Computed values

Task: estimate the DFT (r2SCAN) result for tetragonal LuCoPO (No. 129) ((001) in-plane biaxial strain of -0.75%).
Answer: lowest q = 0 optical phonon frequency ν_opt (minus sign if imaginary) 67.30 cm^-1

Q: What does HSE06 + spin-orbit coupling give for electrons in Cu2BeSiSe4 (I-42m)?
A: The Seebeck coefficient α for a doping density of 1e+18/cm³ at 900 K is -613 uV/K, the Seebeck coefficient α for a doping density of 1e+19/cm³ at 900 K is -416 uV/K, the Seebeck coefficient α for a doping density of 1e+20/cm³ at 900 K is -231 uV/K and the Seebeck coefficient α for a doping density of 1e+21/cm³ at 900 K is -115 uV/K.

Q: What does SevenNet-0 (machine-learned potential) give for tetragonal CdNbPt2 (No. 123)?
A: The volume is 17 Å^3/atom.

Q: What does r²SCAN+rVV10 give for HgPdBr6 (C2/m)?
A: The conduction-band mass along the layers is 1.2 m_0, the m*_DOS (electrons) is 2.8 m_0, the effective density of states in the conduction band at room temperature is 1.2e+20 per cm³, the energy difference between the first and second conduction bands is 0.01 eV, the hole mass is 1.7 m_0 and the effective mass of holes within the layers is 1.2 m_0.

Task: estimate the DFT (r2SCAN) result for tetragonal Cu2MgGeSe4 (No. 121).
Answer: static dielectric constant 12

Q: What does DFT (r2SCAN) give for monoclinic LaMg3Ru (No. 11)?
A: The magnetic moment is 0.0 μ_B/atom.

Task: estimate the DFT (PBEsol) result for cubic Be3ZnSe4 (No. 215) (under 2.5 GPa pressure) (remark: without LO-TO splitting).
Answer: top zone-centre optical mode 574 cm^-1

Task: estimate the r²SCAN shifted to the HSE06 gap result for tetragonal SrZrN2 (No. 141).
Answer: computed offset of the absorption onset above the band gap 0.02 eV, energy at which direct absorption first reaches 10 per micrometre 2.23 eV, direct absorption coefficient at 589 nm 8.7 per μm and ideal PCE at 0.5 μm absorber thickness (direct transitions only) 24.1 %